DFT results

Within r2SCAN meta-GGA, WSTe [F-43m, cubic] is found to have a volume of the conventional unit cell of 1088 Å³ and a number of atoms in the cell of 48.
Within CHGNet 0.3.0 (machine-learned potential), MnBi2FeO6 [R-3, rhombohedral] is found to have a volume of the conventional unit cell (hexagonal axes) of 378.0 Å³ and a number of formula units Z of 3.
La4P2O3 [P-6m2, hexagonal] was studied in SevenNet-0+D3(BJ) (machine-learned potential), where its volume of the conventional unit cell (9 atoms) equals 193.5 Å³ and its volume per atom equals 21.50 Å³.
Within DFT (PBEsol), ScC2 [C2/m, monoclinic] is found to have a volume of the conventional unit cell (12 atoms) of 130.3 Å³.
Within PET-OMAD-S (machine-learned potential), WVSi2 [P4mm, tetragonal] is found to have a volume of the conventional unit cell of 53.21 Å³ and a number of formula units Z of 1.
AgAsS2 [Pc] was studied in DFT (PBE), where its volume of the conventional unit cell equals 172.1 Å³ and its number of formula units Z equals 2.
Within DFT (PBEsol), TbCuIn [P-62m, hexagonal] is found to have a volume of the conventional unit cell of 183.9 Å³, a number of formula units Z of 3 and a volume per atom of 20.43 Å³.
Within r2SCAN meta-GGA, Cd2OS [Cm, monoclinic] is found to have a volume of the conventional unit cell (16 atoms) of 321.6 Å³.
InGa2AlSb3As [Amm2, orthorhombic] was studied in DFT (PBEsol), where its volume of the conventional unit cell equals 458.1 Å³ and its number of formula units Z equals 2.
Within r2SCAN+rVV10, InAlS3 [R3m, rhombohedral] is found to have a volume of the conventional unit cell (hexagonal axes) of 327.6 Å³ and a number of atoms in the cell of 15.
Within r2SCAN meta-GGA, B2 DyAl is found to have a volume of the conventional unit cell of 46.70 Å³ and a number of formula units Z of 1.
MgSn2Bi2 [Cmc2_1, orthorhombic] was studied in DFT (PBEsol), where its volume of the conventional unit cell equals 559.2 Å³ and its number of formula units Z equals 4.
YSc2AlN4 [R-3m, rhombohedral] was studied in DFT-LDA, where its volume of the conventional unit cell (hexagonal axes) equals 262.7 Å³ and its number of atoms in the cell equals 24.
Within r2SCAN+rVV10, Zn3Bi [P3] is found to have a volume of the conventional unit cell (8 atoms) of 169.6 Å³ and a volume per atom of 21.20 Å³.
Within r2SCAN meta-GGA, RbK2Mg2F7 [I4/mmm, tetragonal] is found to have a volume of the conventional unit cell of 341.0 Å³, a number of formula units Z of 2 and a volume per atom of 14.21 Å³.
Mg2BC2 [I4/mmm, tetragonal] was studied in MS1, where its volume of the conventional unit cell equals 115.5 Å³ and its number of formula units Z equals 2.
TbV4Fe8 [I4/mmm] was studied in DFT (PBE), where its volume of the conventional unit cell equals 338.3 Å³ and its number of atoms in the cell equals 26.
Al2Cl3F3 [Fmmm, orthorhombic] was studied in DFT (PBEsol), where its volume of the conventional unit cell (32 atoms) equals 552.5 Å³ and its volume per atom equals 17.27 Å³.
Rb6H4S [Cmcm, orthorhombic] was studied in r2SCAN+rVV10, where its volume of the conventional unit cell equals 1277 Å³ and its number of atoms in the cell equals 44.
Within DFT (PBEsol), MoSn2 [I4/mmm, tetragonal] is found to have a volume of the conventional unit cell (6 atoms) of 114.6 Å³ and a volume per atom of 19.11 Å³.
Within DFT (PBE), Sr4Pd4NiP5 [Cmcm, orthorhombic] is found to have a volume of the conventional unit cell (56 atoms) of 1128 Å³.
Within r2SCAN meta-GGA, C15 ZrV2 [Fd-3m] is found to have a volume of the conventional unit cell of 394.9 Å³ and a number of formula units Z of 8.
SnC [R3m, rhombohedral] was studied in r2SCAN meta-GGA, where its volume of the conventional unit cell (hexagonal axes, Z = 84) equals 2699 Å³.
C2SiN4 [Cc, monoclinic] was studied in MACE-MPA-0 (machine-learned potential), where its volume of the conventional unit cell (Z = 4) equals 214.5 Å³.
Within HSE06+D3, La2S3 [Pnma] is found to have a volume of the conventional unit cell of 477.4 Å³ and a number of formula units Z of 4.
TaMoSe2Te2 [P-6m2, hexagonal] was studied in rev-vdW-DF2, where its volume of the conventional unit cell equals 141.4 Å³ and its number of atoms in the cell equals 6.
Within DFT (PBEsol), Y2Ir2Cd [Immm, orthorhombic] is found to have a volume of the conventional unit cell of 207.6 Å³, a number of atoms in the cell of 10 and a volume per atom of 20.76 Å³.
Pd3Si4 [R-3m, rhombohedral] was studied in DFT (PBEsol), where its volume of the conventional unit cell (hexagonal axes) equals 326.3 Å³ and its number of formula units Z equals 3.
Within r2SCAN meta-GGA, SrCa2WO6 [P21] is found to have a volume of the conventional unit cell of 267.2 Å³, a number of formula units Z of 2 and a volume per atom of 13.36 Å³.
MgNb2O6 [C2/m, monoclinic] was studied in PBEsol+U (remark: doubtful: the cells may differ in a second way, such as a distortion that only some of them made, so their differences needn't come from the stated change), where its volume of the conventional unit cell equals 221.0 Å³, its number of formula units Z equals 2 and its volume per atom equals 12.28 Å³.
TaNiAl2 [I-4m2] was studied in EAM (force field) (remark: doubtful: it relaxed to a cell whose proportions differ from the given one's by over 8%), where its volume of the conventional unit cell (8 atoms) equals 121.4 Å³.
Within r2SCAN meta-GGA, LaYPt4Ga4 [P4mm] is found to have a volume of the conventional unit cell of 188.5 Å³, a number of atoms in the cell of 10 and a volume per atom of 18.85 Å³.